Computed values

1. single-layer phosphorene on a Pt(111) electrode: r2SCAN+rVV10 work per unit area to rigidly separate the interface 3.177 J/m², interfacial spacing 2.036 Å, contact work function 5.847 eV, vacuum level (VL) shift due to the added sheet -1.353 eV
2. single-layer Bi2Te3 on a Co(0001) electrode: r2SCAN+rVV10 work per unit area to rigidly separate the interface 1.341 J/m², interfacial spacing 2.236 Å, contact work function 4.922 eV, vacuum level (VL) shift due to the added sheet -0.620 eV
3. single-layer ZrSe2 on a Re(0001) electrode: r2SCAN+rVV10 work per unit area to rigidly separate the interface 1.493 J/m², interfacial spacing 2.405 Å, contact work function 4.973 eV
4. single-layer SnS2 on a TiN(100) electrode: r2SCAN+rVV10 work per unit area to rigidly separate the interface 1.125 J/m², interfacial spacing 2.698 Å, contact work function 2.904 eV, vacuum level (VL) shift due to the added sheet 2.157 eV
5. monolayer arsenene on Pt(100): r2SCAN+rVV10 work per unit area to rigidly separate the interface 2.265 J/m², interfacial spacing 2.127 Å, contact work function 5.816 eV, vacuum level (VL) shift due to the added sheet -1.122 eV
6. monolayer MoSSe (S side down) on Sb(0001): r2SCAN+rVV10 work per unit area to rigidly separate the interface 0.265 J/m², interfacial spacing 3.38 Å, contact work function 4.21 eV, vacuum level (VL) shift due to the added sheet -0.351 eV
7. single-layer ZrSe3 on a Zn(0001) electrode: r2SCAN+rVV10 (remark: the sheet didn't stay whole) work per unit area to rigidly separate the interface 0.992 J/m², interfacial spacing 2.879 Å, contact work function 4.305 eV, vacuum level (VL) shift due to the added sheet 0.872 eV
8. single-layer Bi2Se3 on an Os(0001) electrode: r2SCAN+rVV10 (remark: the sheet didn't stay whole) work per unit area to rigidly separate the interface 3.675 J/m², interfacial spacing 2.175 Å, contact work function 5.486 eV, vacuum level (VL) shift due to the added sheet -0.274 eV
9. single-layer GaSe on an Ir(110) electrode: r2SCAN+rVV10 work per unit area to rigidly separate the interface 1.346 J/m², interfacial spacing 2.267 Å, contact work function 4.860 eV
10. single-layer MoTe2 on a NiSi2(110) electrode: r2SCAN+rVV10 work per unit area to rigidly separate the interface 0.397 J/m², interfacial spacing 3.41 Å, contact work function 4.84 eV, vacuum level (VL) shift due to the added sheet -0.332 eV
11. monolayer GeS on Ru(0001): r2SCAN+rVV10 (remark: the sheet didn't stay whole) work per unit area to rigidly separate the interface 1.92 J/m², interfacial spacing 2.18 Å, contact work function 5.21 eV, vacuum level (VL) shift due to the added sheet -1.14 eV
12. single-layer BiOBr on a ZrC(100) electrode: r2SCAN+rVV10 work per unit area to rigidly separate the interface 0.388 J/m², interfacial spacing 3.23 Å, contact work function 3.94 eV, vacuum level (VL) shift due to the added sheet 0.427 eV